Simulation summary

CaScPd6 (P4/mmm) was studied in DFT (r2SCAN), where its field gradient Vzz (Ca) equals 0.08 ×10²¹ V/m², its field gradient's asymmetry (Ca) equals 0.00, its quadrupole coupling size (Ca) equals 0.078 MHz, its highest NQR line (Ca) equals 0.017 MHz, its field gradient Vzz (Sc) equals -0.20 ×10²¹ V/m² and its field gradient's asymmetry (Sc) equals 0.00.
orthorhombic KH2SCl (Pmma, no. 51) was studied in r2SCAN+rVV10, where its field gradient Vzz (K) equals 1.88 ×10²¹ V/m², its field gradient's asymmetry (K) equals 0.18, its quadrupole coupling size (K) equals 2.74 MHz, its highest NQR line (K) equals 1.38 MHz, its field gradient Vzz (H) equals 1.90 ×10²¹ V/m² and its field gradient's asymmetry (H) equals 0.15.
monoclinic Sr5Ca3MnFe7O24 (Cm, no. 8) was studied in r2SCAN+U, where its field gradient Vzz (Mn) equals -0.28 ×10²¹ V/m², its field gradient's asymmetry (Mn) equals 0.64, its quadrupole coupling size (Mn) equals 2.23 MHz and its highest NQR line (Mn) equals 0.626 MHz.
Within DFT (r2SCAN), triclinic Ca5V3O12F (calcium fluorovanadate) (P-1, no. 2) is found to have a field gradient Vzz (F) of -2.41 ×10²¹ V/m² and a field gradient's asymmetry (F) of 0.02.
monoclinic TlMgScTe3 (P21/m, no. 11) was studied in r2SCAN+rVV10, where its field gradient Vzz (Tl) equals 5.57 ×10²¹ V/m², its field gradient's asymmetry (Tl) equals 0.02, its field gradient Vzz (Mg) equals 0.42 ×10²¹ V/m², its field gradient's asymmetry (Mg) equals 0.99, its quadrupole coupling size (Mg) equals 2.02 MHz and its highest NQR line (Mg) equals 0.535 MHz.
Within r2SCAN+rVV10, rhombohedral Rb3SrIn3I8 (R-3m, no. 166) is found to have a field gradient Vzz (Rb) of -1.47 ×10²¹ V/m², a field gradient's asymmetry (Rb) of 0.39, a quadrupole coupling size (Rb) of 4.73 MHz, a highest NQR line (Rb) of 2.42 MHz, a field gradient Vzz (Sr) of 0.36 ×10²¹ V/m² and a field gradient's asymmetry (Sr) of 0.00.
Within r2SCAN+rVV10, Rb3Tl3BaI8 (R-3m) is found to have a field gradient Vzz (Rb) of -1.08 ×10²¹ V/m², a field gradient's asymmetry (Rb) of 0.17, a quadrupole coupling size (Rb) of 3.48 MHz, a highest NQR line (Rb) of 1.75 MHz, a field gradient Vzz (Tl) of -0.93 ×10²¹ V/m² and a field gradient's asymmetry (Tl) of 0.82.
Within r2SCAN+rVV10, C2H7CmO8S (P-1) is found to have a field gradient Vzz (S) of -0.99 ×10²¹ V/m², a field gradient's asymmetry (S) of 0.93, a quadrupole coupling size (S) of 1.67 MHz and a highest NQR line (S) of 0.945 MHz.